- MnNi4RuPt2 (I4/mmm): DFT-r2SCAN net moment 9.85 μB/formula unit
- Bi3GdO4Br4 (P4mm, tetragonal): r²SCAN+rVV10 net moment 0.00 μB/formula unit
- rock-salt CrN: LAK (remark: not the ground state) net moment 2.89 μB/formula unit
- Cu2MoTe5 (P1): r²SCAN+rVV10 net moment 0.00 μB/formula unit